Simulation summary

TiTaSnTe6 [P1] | rVV10 | volume of the conventional unit cell (9 atoms): 275.1 Å³
Tc3Sb4 [#12] | r2SCAN | volume of the conventional unit cell (14 atoms): 296.0 Å³
Zn2Si2PAs3 [#5] | MACE-MPA-0+D3(BJ) (machine-learned potential) | volume of the conventional unit cell (16 atoms): 333.0 Å³
ordered BeTe0.5Se0.5 [#160] | vdW-DF-cx | volume of the conventional unit cell (hexagonal axes): 237.6 Å³ | number of atoms in the cell: 12 | volume per atom: 19.80 Å³
MgZnSi [#65] | r2SCAN | volume of the conventional unit cell: 260.2 Å³ | number of atoms in the cell: 12
YScAl4 [#216] | AM05+U | volume of the conventional unit cell: 452.3 Å³ | number of atoms in the cell: 24 | volume per atom: 18.85 Å³
tetradymite-type Sb2Te2Se | HSE06+D3 | volume of the conventional unit cell (hexagonal axes): 443.4 Å³ | number of atoms in the cell: 15 | volume per atom: 29.56 Å³
SmScIr4 [#216] | PET-OMat-S (machine-learned potential) | volume of the conventional unit cell (Z = 4): 427.3 Å³
Si9Ge3N16 [P1] | LDA | volume of the conventional unit cell: 301.1 Å³ | number of formula units Z: 1
S [#152] | SCAN | volume of the conventional unit cell (3 atoms): 80.24 Å³ | volume per atom: 26.75 Å³
Ir2PtCo3 [P4/mmm] | PBEsol | volume of the conventional unit cell: 74.30 Å³ | number of formula units Z: 1
BN [#187] | GFN1-xTB (tight binding) | volume of the conventional unit cell: 37.02 Å³ | number of formula units Z: 2
InAlPBi [#156] | r2SCAN | volume of the conventional unit cell: 114.9 Å³ | number of atoms in the cell: 4 | volume per atom: 28.72 Å³
ilmenite-type LiNbO3 [#148] | WC | volume of the conventional unit cell (hexagonal axes, 30 atoms): 333.3 Å³
YHI2 [#194] | r²SCAN+D3(BJ) | volume of the conventional unit cell: 213.0 Å³ | number of formula units Z: 2 | volume per atom: 26.63 Å³
Ta2As [#189] | HSE06 | volume of the conventional unit cell: 149.3 Å³ | number of formula units Z: 3 | volume per atom: 16.59 Å³
Sr2HfTiO6 [#127] | MACE-MPA-0+D3(BJ) (machine-learned potential) | volume of the conventional unit cell (20 atoms): 256.4 Å³
SrI2 [#225] | r2SCAN | volume of the conventional unit cell: 519.6 Å³ | number of atoms in the cell: 12
Li6HfTi2N6 [#147] | r2SCAN | volume of the conventional unit cell: 138.9 Å³ | number of atoms in the cell: 15
BaCaAg2P2 [#164] | HISS | volume of the conventional unit cell: 140.0 Å³ | number of atoms in the cell: 6
KNa3Pt2H4 [P-4m2] | PET-OMAD-S (machine-learned potential) | volume of the conventional unit cell: 184.2 Å³ | number of formula units Z: 1 | volume per atom: 18.42 Å³
WNi2 [#71] | r²SCAN+rVV10 | volume of the conventional unit cell: 72.02 Å³ | number of atoms in the cell: 6
Ta5Cr5N12 [#150] | MACE-MPA-0 (machine-learned potential) | volume of the conventional unit cell: 222.1 Å³ | number of atoms in the cell: 22
TiMg [P4/nmm] | rMS-RPBEl | volume of the conventional unit cell (Z = 2): 79.94 Å³